First-principles data

| Formula | Space group | Functional | Width of the hyperbolic frequency range [eV] | Mean imaginary dielectric constant ε₂ due to interband transitions at wavelengths of 800 to 2500 nm |
|---|---|---|---|---|
| Pd2Pt3Ga8 | Cmmm | r²SCAN | 0.00 | 43 |
| LaPdCuIn | #160 | r²SCAN | 0.00 | 28 |
| MgCu2In | #194 | r²SCAN | 0.00 | 16 |
| In4As3Se | I-42m | r2SCAN+rVV10 | 0.00 | 1.1 |
| Sr3Ga4 | Cmcm | r²SCAN | 0.00 | 34 |
| Zr3PtP | Cmcm | r²SCAN | 0.00 | 40 |
| Hf3Ni2Rh | #65 | r²SCAN | 0.00 | 40 |
| ordered Sc1.5In0.5N | #194 | r²SCAN | 0.52 | 14 |